Task: estimate the DFT-PBEsol result for LaAuZn2Ga (F222).
Answer: unit cell volume (Z = 4) 391.1 Å³

Task: estimate the LAK result for YScAlN3 (P3m1).
Answer: unit cell volume 69.80 Å³ and number of atoms in the cell 6

Task: estimate the DFT-PBEsol result for SmNiSi (I41md).
Answer: unit cell volume (Z = 4) 222.6 Å³ and volume per atom 18.55 Å³

Task: estimate the PBE+D3(BJ) result for Al2PSb (P3m1).
Answer: unit cell volume 98.96 Å³ and number of formula units Z 1

Q: What does r2SCAN+U give for F5K2Ni (P4/mmm)?
A: The unit cell volume is 128.6 Å³, the number of formula units Z is 1 and the volume per atom is 16.07 Å³.

Q: What does rMS-RPBEl give for ClGdTe (P4/nmm)?
A: The unit cell volume (Z = 2) is 158.6 Å³.

Task: estimate the DFT (r2SCAN) result for ZnPt3O7 (P63).
Answer: unit cell volume 521.8 Å³ and number of atoms in the cell 44

Q: What does r2SCAN0 give for BaO8P2Si (C2/m)?
A: The unit cell volume is 296.2 Å³, the number of atoms in the cell is 24 and the volume per atom is 12.34 Å³.

Task: estimate the DFT-PBEsol result for willemite-II Si3N4 (I-43d).
Answer: unit cell volume (28 atoms) 268.9 Å³

Task: estimate the DFT (LDA) result for MoN2Ti (P-6m2).
Answer: unit cell volume 37.19 Å³, number of atoms in the cell 4 and volume per atom 9.298 Å³

Task: estimate the GFN1-xTB (tight binding) result for CoSi2 (Pnnm).
Answer: unit cell volume (6 atoms) 86.16 Å³

Q: What does DFT (r2SCAN) give for NbSn16Y7 (P-1)?
A: The unit cell volume is 1230 Å³, the number of atoms in the cell is 48 and the volume per atom is 25.63 Å³.

Task: estimate the hybrid DFT (HSE06) result for Mg2PtZn3 (R-3m).
Answer: unit cell volume (hexagonal axes, 18 atoms) 293.1 Å³

Q: What does DFT (r2SCAN) give for As3BiCd4K2Na2 (I4mm)?
A: The unit cell volume is 659.3 Å³ and the number of formula units Z is 2.

Task: estimate the LC-ωPBE result for MgSSeSr (R3m).
Answer: unit cell volume (hexagonal axes) 279.1 Å³ and number of atoms in the cell 12

Task: estimate the hybrid DFT (HSE06) result for AlIn2P2Se2 (C2/m).
Answer: unit cell volume 310.3 Å³ and number of formula units Z 2

Q: What does DFT (r2SCAN) give for AgCo4Zr (F-43m)?
A: The unit cell volume (24 atoms) is 322.6 Å³.

Task: estimate the MACE-MPA-0 (machine-learned potential) result for K3NbO4 (Imm2).
Answer: unit cell volume (16 atoms) 389.5 Å³

Q: What does CAM-B3LYP give for Rb2InBiBr4Cl2 (P1)?
A: The unit cell volume (Z = 1) is 406.9 Å³.

Task: estimate the DFT (r2SCAN) result for PtSi2 (Pnnm).
Answer: unit cell volume (6 atoms) 95.88 Å³

Q: What does GFN1-xTB (tight binding) give for C6GeSi5 (P3m1)?
A: The unit cell volume is 137.4 Å³, the number of atoms in the cell is 12 and the volume per atom is 11.45 Å³.

Q: What does optB88-vdW give for MgMoN2 (P63/mmc)?
A: The unit cell volume (8 atoms) is 78.12 Å³ and the volume per atom is 9.765 Å³.

Q: What does DFT-PBE give for CoSiV (Pnma)?
A: The unit cell volume (Z = 4) is 145.5 Å³.

Task: estimate the PBE+U result for O4Pb2V (P42/mbc).
Answer: unit cell volume 466.8 Å³ and number of atoms in the cell 28

Task: estimate the TPSS result for Cd5ZnTe6 (R3).
Answer: unit cell volume (hexagonal axes, Z = 3) 1250 Å³ and volume per atom 34.73 Å³

Q: What does HSE06+D3(BJ) give for C2F4S2 (P21/c) (remark: doubtful: it relaxed to a cell whose proportions differ from the given one's by over 8%)?
A: The unit cell volume is 262.2 Å³ and the number of formula units Z is 2.

Q: What does r2SCAN+rVV10 give for Rb2Ti2Se5 (C2/c)?
A: The unit cell volume is 1022 Å³ and the number of atoms in the cell is 36.

Q: What does DFT (r2SCAN) give for B7Ca2Si (Pnma)?
A: The unit cell volume is 462.0 Å³ and the number of formula units Z is 4.

Q: What does DFT-PBE give for zinc-blende GeSi?
A: The unit cell volume is 177.0 Å³, the number of formula units Z is 4 and the volume per atom is 22.13 Å³.

Q: What does rev-vdW-DF2 give for PbSe3Sn (P3m1)?
A: The unit cell volume (5 atoms) is 137.7 Å³.

Task: estimate the DFT-PBE result for AlGa2In3N6 (P3m1).
Answer: unit cell volume 164.3 Å³, number of atoms in the cell 12 and volume per atom 13.69 Å³

Task: estimate the PBEsol+U result for NpCr2Ge2 (I4/mmm).
Answer: unit cell volume 165.4 Å³ and number of atoms in the cell 10